tetragonal K4VS4 [P42/nmc] by r²SCAN+rVV10 shifted to the HSE06 gap => calculated absorption edge offset above E_g 0.06 eV, direct optical absorption onset E_onset at 10 μm⁻¹ 2.86 eV, direct-transition absorption coefficient α(589 nm) 1.6 per μm, η_max of an ideal 0.5 μm thick solar cell (direct transitions only) 9.2 %
triclinic Tl3SbS4(001) slab [P-1], Tl-terminated, with S beneath, from the bulk band edges by HSE06 => VBM depth below vacuum 5.16 eV
hexagonal Nb2PSe2 [P63/mmc] by r2SCAN => modulus of rigidity 28 GPa, tensile modulus 72 GPa
Mg6PtCu2 [Immm] by r2SCAN => color coordinate L* 91, color coordinate a* -1, CIELAB b* (+ yellow, − blue) 4, chroma (C*_ab) 4
trigonal In4Al2N3As3 [P3m1], under an applied pressure of 1.5 GPa by r2SCAN => volume per atom 19.3 Å^3/atom
TaRu3 [P63/mmc] by r2SCAN (remark: metallic, and in good metals electrons carry most of the heat) => K/G 3.20, speed of longitudinal sound waves 5.51 km s⁻¹, transverse elastic wave velocity v_t 2.59 km s⁻¹, mean sound velocity v_m 2.91 km s⁻¹, Debye temperature (Θ_D) 355 K, minimum lattice thermal conductivity κ_min 1.0 W m⁻¹ K⁻¹
WO3 [P63/m], (20-21) surface by r²SCAN+U => surface energy σ 0.29 J/m2
orthorhombic In3Ga2Sn3 [Immm] by r2SCAN => stiffness coefficient c44 8.9 GPa, stiffness coefficient c55 12.5 GPa, stiffness coefficient c66 3.6 GPa
triclinic BaCu2Sb2Se6 [P-1] by r²SCAN+rVV10 shifted to the HSE06 gap => calculated absorption edge offset above E_g 0.12 eV, direct optical absorption onset E_onset at 10 μm⁻¹ 1.56 eV, direct-transition absorption coefficient α(589 nm) 25 per μm, η_max of an ideal 0.5 μm thick solar cell (direct transitions only) 25.7 %
tetragonal MgZrZn2 [P4/mmm] by r2SCAN => worst-axis ρ_0λ 22.3 ×10⁻¹⁶ Ω m²
cubic Y2O3 [Ia-3], vacancy of O next to a vacancy of Y by HSE06 (remark: the host may rearrange around v_O–v_Y(+3)) => spin magnetic moment in the +3 charge state 2 μ_B
Zr3PdPt2Ga2Al [Amm2] by r2SCAN => EFG tensor eigenvalue V_zz for Pd 7.07 ×10²¹ V/m², η_Q(Pd) 0.19, absolute value of the nuclear quadrupole coupling constant of palladium 113 MHz, highest NQR transition frequency for Pd 33.6 MHz, EFG tensor eigenvalue V_zz for Ga -2.50 ×10²¹ V/m², η_Q(Ga) 0.75